Crystal; Space group; Functional; Remark; Result
Nd5Pd2Bi; I4/mcm; r2SCAN; with spin-orbit coupling; ΔE vs. competing phases 31 meV per atom
orthorhombic Ti4InBi; No. 65; r2SCAN; -; Ti-projected spin moment magnitude from a calculation with spin-orbit coupling 0.66 μB